First-principles data

HSE06 with spin–orbit coupling gives holes in RbLuS2 [R-3m] a Seebeck coefficient at 300 K (doping 1e+18 per cm³) of 479 μV/K, a Seebeck coefficient at 300 K (doping 1e+19 per cm³) of 287 μV/K, a Seebeck coefficient at 300 K (doping 1e+20 per cm³) of 134 μV/K and a Seebeck coefficient at 300 K (doping 1e+21 per cm³) of 45 μV/K.

hybrid DFT (HSE06) gives p-type carriers in LiNdGe [P-62m] a Seebeck coefficient at 300 K (doping 1e+18 per cm³) of -31 μV/K, a Seebeck coefficient at 300 K (doping 1e+20 per cm³) of 76 μV/K and a Seebeck coefficient at 300 K (doping 1e+21 per cm³) of 56 μV/K.

HSE06 with spin–orbit coupling gives p-type carriers in Ruddlesden-Popper strontium orthotitanate a Seebeck coefficient at 300 K (doping 1e+18 per cm³) of 649 μV/K, a Seebeck coefficient at 300 K (doping 1e+19 per cm³) of 451 μV/K, a Seebeck coefficient at 300 K (doping 1e+20 per cm³) of 260 μV/K and a Seebeck coefficient at 300 K (doping 1e+21 per cm³) of 115 μV/K.

HSE06 with spin–orbit coupling predicts that holes in WO3 [P4/nmm] has a Seebeck coefficient at 300 K (doping 1e+18 per cm³) of 656 μV/K, a Seebeck coefficient at 300 K (doping 1e+19 per cm³) of 457 μV/K, a Seebeck coefficient at 300 K (doping 1e+20 per cm³) of 259 μV/K and a Seebeck coefficient at 300 K (doping 1e+21 per cm³) of 75 μV/K.

HSE06 with spin–orbit coupling gives free carriers (electrons) in monoclinic rubidium tantalate a Seebeck coefficient at 300 K (doping 1e+18 per cm³) of -646 μV/K, a Seebeck coefficient at 300 K (doping 1e+19 per cm³) of -448 μV/K, a Seebeck coefficient at 300 K (doping 1e+20 per cm³) of -252 μV/K and a Seebeck coefficient at 300 K (doping 1e+21 per cm³) of -66 μV/K.

r2SCAN with spin–orbit coupling predicts that electrons in TmH3 [P-3c1] (remark: The undoped crystal's own electrons and holes change the coefficient by 10 μV/K or more up to 10¹⁹ per cm³ at 300 K, up to 10²⁰ at 600 K and up to 10²⁰ at 900 K, and the second set's often at heavier doping and lower temperature too. Those values, of which some even have their sign reversed, hang on the gap, and on giving electrons and holes the same relaxation time. r2SCAN can close a real gap. In the DFT code and without spin-orbit coupling, HSE06 gives these bands a gap of 0.12 eV) has a Seebeck coefficient at 300 K (doping 1e+18 per cm³) of 3 μV/K, a Seebeck coefficient at 300 K (doping 1e+19 per cm³) of -13 μV/K and a Seebeck coefficient at 300 K (doping 1e+20 per cm³) of -49 μV/K.

HSE06 with spin–orbit coupling gives free carriers (electrons) in LiH₂AsO₄ (lithium dihydrogen arsenate) [Pna2₁] a Seebeck coefficient at 300 K (doping 1e+18 per cm³) of -421 μV/K, a Seebeck coefficient at 300 K (doping 1e+19 per cm³) of -229 μV/K and a Seebeck coefficient at 300 K (doping 1e+20 per cm³) of -77 μV/K.

HSE06 with spin–orbit coupling gives electrons in BaAl2Sb2O7 [R32] a Seebeck coefficient at 300 K (doping 1e+18 per cm³) of -603 μV/K, a Seebeck coefficient at 300 K (doping 1e+19 per cm³) of -405 μV/K, a Seebeck coefficient at 300 K (doping 1e+20 per cm³) of -207 μV/K and a Seebeck coefficient at 300 K (doping 1e+21 per cm³) of -44 μV/K.

r2SCAN with spin–orbit coupling predicts that electrons in Na2GeO3 [Cmc21] has a Seebeck coefficient at 300 K (doping 1e+18 per cm³) of -386 μV/K, a Seebeck coefficient at 300 K (doping 1e+19 per cm³) of -197 μV/K and a Seebeck coefficient at 300 K (doping 1e+20 per cm³) of -61 μV/K.

HSE06 with spin–orbit coupling predicts that holes in HgSnSe [P3m1] has a Seebeck coefficient at 300 K (doping 1e+18 per cm³) of -16 μV/K, a Seebeck coefficient at 300 K (doping 1e+19 per cm³) of -16 μV/K, a Seebeck coefficient at 300 K (doping 1e+20 per cm³) of -8 μV/K and a Seebeck coefficient at 300 K (doping 1e+21 per cm³) of 24 μV/K.

r2SCAN with spin–orbit coupling predicts that free carriers (electrons) in K₂TiO₃ (potassium metatitanate) [Cmcm] has a Seebeck coefficient at 300 K (doping 1e+18 per cm³) of -611 μV/K, a Seebeck coefficient at 300 K (doping 1e+19 per cm³) of -414 μV/K, a Seebeck coefficient at 300 K (doping 1e+20 per cm³) of -226 μV/K and a Seebeck coefficient at 300 K (doping 1e+21 per cm³) of -91 μV/K.

HSE06 with spin–orbit coupling gives electrons in KNbS2 [P63/mmc] a Seebeck coefficient at 300 K (doping 1e+18 per cm³) of -606 μV/K, a Seebeck coefficient at 300 K (doping 1e+19 per cm³) of -409 μV/K and a Seebeck coefficient at 300 K (doping 1e+20 per cm³) of -226 μV/K.

r2SCAN with spin–orbit coupling predicts that p-type carriers in Cd₄BeTe₅ [I-4] has a Seebeck coefficient at 300 K (doping 1e+18 per cm³) of 470 μV/K, a Seebeck coefficient at 300 K (doping 1e+19 per cm³) of 276 μV/K, a Seebeck coefficient at 300 K (doping 1e+20 per cm³) of 110 μV/K and a Seebeck coefficient at 300 K (doping 1e+21 per cm³) of 33 μV/K.

r2SCAN with spin–orbit coupling gives p-type carriers in HgSbAs [R3m] (remark: The undoped crystal's own electrons and holes change the coefficient by 10 μV/K or more up to 10²¹ per cm³ at 300 K, up to 10²¹ at 600 K and up to 10²¹ at 900 K, and the second set's often at heavier doping and lower temperature too. Those values, of which some even have their sign reversed, hang on the overlap, and on giving electrons and holes the same relaxation time. r2SCAN can close a real gap. HSE06 gives these bands no gap) a Seebeck coefficient at 300 K (doping 1e+18 per cm³) of -19 μV/K, a Seebeck coefficient at 300 K (doping 1e+19 per cm³) of -19 μV/K, a Seebeck coefficient at 300 K (doping 1e+20 per cm³) of -18 μV/K and a Seebeck coefficient at 300 K (doping 1e+21 per cm³) of -1 μV/K.

HSE06 with spin–orbit coupling predicts that free carriers (electrons) in Sr₂ScTaS₆ [P2₁/c] has a Seebeck coefficient at 300 K (doping 1e+18 per cm³) of -534 μV/K, a Seebeck coefficient at 300 K (doping 1e+19 per cm³) of -346 μV/K, a Seebeck coefficient at 300 K (doping 1e+20 per cm³) of -184 μV/K and a Seebeck coefficient at 300 K (doping 1e+21 per cm³) of -48 μV/K.

HSE06 with spin–orbit coupling predicts that electrons in BaZnCl4 [Pbcn] has a Seebeck coefficient at 300 K (doping 1e+18 per cm³) of -392 μV/K, a Seebeck coefficient at 300 K (doping 1e+19 per cm³) of -203 μV/K, a Seebeck coefficient at 300 K (doping 1e+20 per cm³) of -66 μV/K and a Seebeck coefficient at 300 K (doping 1e+21 per cm³) of -41 μV/K.